Calculated properties

Within r²SCAN+rVV10, GdPt2Si2 (P4/nmm) (remark: the magnetic order is undecided) is found to have a magnetic moment per formula unit of 0.00 μB.
NbNi2 (I4/mmm) was studied in DFT (r2SCAN), where its magnetic moment per formula unit equals 0.00 μB.